amorphous Zr58N34Pd8; DFT-r2SCAN (remark: a learned potential made the glass; some cells are partly ordered; this method failed its lab check); total thermal conductivity λ at T = 100 K: 1.29 W/(m·K); total thermal conductivity λ at T = 150 K: 1.82 W/(m·K); total thermal conductivity λ at T = 200 K: 2.32 W/(m·K); total thermal conductivity λ at T = 250 K: 2.82 W/(m·K); total thermal conductivity λ at T = 400 K: 4.30 W/(m·K); total thermal conductivity λ at T = 500 K: 5.30 W/(m·K)
Zr₆₂Ni₃₈ metallic glass; DFT-r2SCAN (remark: a learned potential made the glass; this method failed its lab check); total thermal conductivity λ at T = 100 K: 1.92 W/(m·K); total thermal conductivity λ at T = 150 K: 2.71 W/(m·K); total thermal conductivity λ at T = 200 K: 3.47 W/(m·K); total thermal conductivity λ at T = 250 K: 4.21 W/(m·K); total thermal conductivity λ at T = 400 K: 6.44 W/(m·K); total thermal conductivity λ at T = 500 K: 7.93 W/(m·K)